Q: What does DFT (PBEsol) give for ZrMg2O4 in C2/m?
A: The unit cell volume (Z = 2) is 179.9 Å³.